Computed values

Formula & Symmetry & Method & Formation energy from the elements [eV atom⁻¹] \\
\hline
MgHfRuRh & F-43m & hybrid DFT (HSE06) & -0.79 \\
V6RhGa & Pm-3 & DFT-LDA & -0.29 \\
CaZr3Rh4 & R-3m & DFT (r2SCAN) & -0.74 \\
BaY3F11 & P-1 & DFT (r2SCAN) & -4.40 \\
Mn4Rh3O14 & P42/mnm & r2SCAN+U & -1.47 \\
Ca8Mg2Au & C2/m & DFT (r2SCAN) & -0.17 \\
Hf2PbN & P63/mmc & SevenNet-0 (machine-learned potential) & -1.00 \\
Sr3Sc2Li2O5Se2 & I4/mmm & MACE-MPA-0 (machine-learned potential) & -2.72 \\